First-principles data

Task: estimate the r2SCAN+SOC result for electrons in Ga4SiO8 in C2/m.
Answer: max. power factor/τ (T = 300 K) 2.3 ×10¹⁰ W/(m K² s), max. power factor/τ (T = 600 K) 6.5 ×10¹⁰ W/(m K² s) and max. power factor/τ (T = 900 K) 12 ×10¹⁰ W/(m K² s)

Q: What does r2SCAN+SOC give for electron transport in BiAg2O3 in Pnn2 (remark: The undoped crystal's own electrons and holes change the coefficient by 10 μV/K or more up to 10¹⁹ per cm³ at 900 K, and the second set's often at heavier doping and lower temperature too. Those values, of which some even have their sign reversed, hang on the gap, and on giving electrons and holes the same relaxation time. r2SCAN usually makes a gap too narrow. HSE06 gives these bands a gap of 1.50 eV)?
A: The max. power factor/τ (T = 300 K) is 8.6 ×10¹⁰ W/(m K² s), the max. power factor/τ (T = 600 K) is 12 ×10¹⁰ W/(m K² s) and the max. power factor/τ (T = 900 K) is 13 ×10¹⁰ W/(m K² s).

Task: estimate the HSE06+SOC result for electrons in C6H4CuN5 in P-1 (remark: The electrons are so heavy that they may hop rather than move in bands, which the calculation assumes).
Answer: max. power factor/τ (T = 300 K) 5.9 ×10¹⁰ W/(m K² s), max. power factor/τ (T = 600 K) 6.6 ×10¹⁰ W/(m K² s) and max. power factor/τ (T = 900 K) 7.2 ×10¹⁰ W/(m K² s)

Task: estimate the r2SCAN+SOC result for electron transport in Er2O2S in P-3m1.
Answer: max. power factor/τ (T = 300 K) 6.8 ×10¹⁰ W/(m K² s), max. power factor/τ (T = 600 K) 22 ×10¹⁰ W/(m K² s) and max. power factor/τ (T = 900 K) 42 ×10¹⁰ W/(m K² s)

Q: What does HSE06+SOC give for electrons in Ba2Y3Si2O8F5 in Pba2?
A: The max. power factor/τ (T = 300 K) is 3.0 ×10¹⁰ W/(m K² s), the max. power factor/τ (T = 600 K) is 8.1 ×10¹⁰ W/(m K² s) and the max. power factor/τ (T = 900 K) is 13 ×10¹⁰ W/(m K² s).

Q: What does r2SCAN+SOC give for holes in 1T-SnSe2 in P-3m1 (remark: The undoped crystal's own electrons and holes change the coefficient by 10 μV/K or more up to 10¹⁸ per cm³ at 600 K and up to 10¹⁹ at 900 K, and the second set's often at heavier doping and lower temperature too. Those values, of which some even have their sign reversed, hang on the gap, and on giving electrons and holes the same relaxation time. r2SCAN usually makes a gap too narrow. HSE06 gives these bands a gap of 1.21 eV)?
A: The max. power factor/τ (T = 300 K) is 23 ×10¹⁰ W/(m K² s), the max. power factor/τ (T = 600 K) is 51 ×10¹⁰ W/(m K² s) and the max. power factor/τ (T = 900 K) is 87 ×10¹⁰ W/(m K² s).